{"formula": "PbCdTe2", "sg": "R-3m", "xc": "DFT (PBE)", "cell volume V (hexagonal axes) [Å³]": 386.6, "number of formula units Z": 3}
{"formula": "alpha-ZrNCl", "xc": "vdW-DF-cx", "cell volume V [Å³]": 120.5, "number of formula units Z": 2}
{"formula": "HScO2", "sg": "Pa-3", "xc": "DFT (PBEsol)", "cell volume V [Å³]": 139.7, "number of atoms in the cell": 16}
{"formula": "SnPt2O6", "sg": "C2/m", "xc": "rev-vdW-DF2", "cell volume V (Z = 2) [Å³]": 224.1}
{"formula": "GaN", "sg": "P63/mmc", "xc": "DFT-LDA", "cell volume V (Z = 2) [Å³]": 58.45}
{"formula": "LuGeNO2", "sg": "Imma", "xc": "MACE-MPA-0+D3(BJ) (machine-learned potential)", "cell volume V (20 atoms) [Å³]": 208.7, "volume per atom [Å³]": 10.44}
{"formula": "Bi2MnTiO6", "sg": "P1", "xc": "r2SCAN+U", "cell volume V (10 atoms) [Å³]": 144.1}
{"formula": "Zn4SSe3", "sg": "Amm2", "xc": "Stillinger-Weber (force field)", "cell volume V [Å³]": 353.1, "number of formula units Z": 2, "volume per atom [Å³]": 22.07}
{"formula": "IrAgCuGa", "sg": "F-43m", "xc": "DFT (r2SCAN)", "cell volume V (Z = 4) [Å³]": 225.6, "volume per atom [Å³]": 14.10}
{"formula": "Zr2TiNbN4", "sg": "P-6m2", "xc": "DFT (r2SCAN)", "cell volume V (8 atoms) [Å³]": 88.33, "volume per atom [Å³]": 11.04}
{"formula": "LiNb3Br4", "sg": "P-1", "xc": "DFT (r2SCAN)", "cell volume V [Å³]": 376.8, "number of formula units Z": 2}
{"formula": "Mg2GeO4", "sg": "P-3m1", "xc": "PBEsol0", "cell volume V (Z = 2) [Å³]": 150.6}